Computed values

cementite (Fe3C)
functional: DFT-r2SCAN
volume of the unit cell (16 atoms): 153.6 Å³

KPdF5 [C2/c]
functional: DFT-r2SCAN
volume of the unit cell: 495.0 Å³
number of formula units Z: 4
volume per atom: 17.68 Å³

ZrO2 [C2/m]
functional: rigid-ion Morse (force field)
cell volume: 361.5 Å³
number of formula units Z: 8

ordered Rb0.75K0.25F [Pm-3m, cubic]
functional: DFT-PBEsol
unit cell volume (8 atoms): 170.0 Å³